First-principles data

| formula | space group | theory | result |
|---|---|---|---|
| Ta2Ru5B2As | P4/mbm, tetragonal | DFT-r2SCAN | n(As 4s) per atom summed over filled states 1.5; occupied As 4s band center relative to the Fermi level -13.04 eV; n(As 4p) per atom summed over filled states 3.3; occupied As 4p band center relative to the Fermi level -5.68 eV |
| KZnPuBr6 | P-31c | r2SCAN+U | n(K 3p) per atom summed over filled states 6.0; normalized first moment of the occupied K 3p projected density of states about the VBM -12.78 eV; n(Zn 3d) per atom summed over filled states 10; normalized first moment of the occupied Zn 3d projected density of states about the VBM -6.19 eV; n(Pu 6d) per atom summed over filled states 1.8; n(Pu 5f) per atom summed over filled states 5.2 |
| Ag3MnI2F6 | C2/m, monoclinic | r2SCAN+U | n(F 2p) per atom summed over filled states 5.6; occupied F 2p band center relative to the Fermi level -3.92 eV |
| CaAuZnGe2 | I-4m2, tetragonal | DFT-r2SCAN | n(Au 5d) per atom summed over filled states 9.7; occupied Au 5d band center relative to the Fermi level -5.43 eV; n(Zn 3d) per atom summed over filled states 10; occupied Zn 3d band center relative to the Fermi level -7.94 eV; n(Ge 4s) per atom summed over filled states 1.6; occupied Ge 4s band center relative to the Fermi level -9.21 eV |
| Au | R-3m | DFT-r2SCAN | n(Au 5d) per atom summed over filled states 9.8; occupied Au 5d band center relative to the Fermi level -4.24 eV |
| SrGa2O4 | I-42d | DFT-r2SCAN | n(Ga 4s) per atom summed over filled states 0.5; normalized first moment of the occupied Ga 4s projected density of states about the VBM -5.06 eV; n(Ga 4p) per atom summed over filled states 0.8; normalized first moment of the occupied Ga 4p projected density of states about the VBM -2.73 eV; n(O 2p) per atom summed over filled states 5.0; normalized first moment of the occupied O 2p projected density of states about the VBM -1.62 eV |
| Zr3NiIr2InGa2 | Amm2, orthorhombic | DFT-r2SCAN | n(In 5s) per atom summed over filled states 1.1; occupied In 5s band center relative to the Fermi level -6.27 eV; n(In 5p) per atom summed over filled states 2.4; occupied In 5p band center relative to the Fermi level -3.02 eV; n(Ga 4s) per atom summed over filled states 1.2; occupied Ga 4s band center relative to the Fermi level -6.90 eV |
| CsAcTe4 | P4/nbm, tetragonal | r2SCAN+rVV10 | n(Cs 5p) per atom summed over filled states 6.0; normalized first moment of the occupied Cs 5p projected density of states about the VBM -8.91 eV; n(Ac 6d) per atom summed over filled states 2.0; n(Ac 5f) per atom summed over filled states 0.4; normalized first moment of the occupied Ac 5f projected density of states about the VBM -3.15 eV; n(Te 5s) per atom summed over filled states 1.8 |
| LaPt2Si3 | I4/mmm | DFT-r2SCAN | n(La 5d) per atom summed over filled states 2.3; occupied La 5d band center relative to the Fermi level -2.91 eV; n(La 4f) per atom summed over filled states 0.2; occupied La 4f band center relative to the Fermi level -2.29 eV; n(Pt 5d) per atom summed over filled states 8.9; occupied Pt 5d band center relative to the Fermi level -4.32 eV |
| Ba3HfNb4O15 | P4bm | DFT-r2SCAN | n(Ba 5p) per atom summed over filled states 5.9; normalized first moment of the occupied Ba 5p projected density of states about the VBM -10.75 eV; n(Hf 5d) per atom summed over filled states 1.7; normalized first moment of the occupied Hf 5d projected density of states about the VBM -2.96 eV; n(Nb 4d) per atom summed over filled states 2.5; normalized first moment of the occupied Nb 4d projected density of states about the VBM -3.83 eV |
| CaAgSn2Te4 | P2/m | r2SCAN+rVV10 | n(Ag 4d) per atom summed over filled states 9.9; occupied Ag 4d band center relative to the Fermi level -4.09 eV; n(Sn 5s) per atom summed over filled states 1.8; occupied Sn 5s band center relative to the Fermi level -6.16 eV; n(Sn 5p) per atom summed over filled states 2.0; n(Te 5s) per atom summed over filled states 1.8 |
| Ag5In2Sn2 | P-1, triclinic | DFT-r2SCAN | n(Ag 4d) per atom summed over filled states 9.8; occupied Ag 4d band center relative to the Fermi level -5.11 eV; n(In 5s) per atom summed over filled states 1.4; occupied In 5s band center relative to the Fermi level -5.32 eV; n(In 5p) per atom summed over filled states 2.2; occupied In 5p band center relative to the Fermi level -3.68 eV |